Calculated properties

Within r²SCAN+rVV10, P2O5 (space group Pnma) is found to have an exfoliation energy normalised by in-plane area of 44.9 meV/Å^2, an energy of exfoliation of 112 meV per atom, an ionization potential (IP) of the isolated layer of 9.80 eV, an electron affinity E_EA of the free-standing monolayer of 3.49 eV and a layer thickness between outermost atomic planes of 5.41 Å.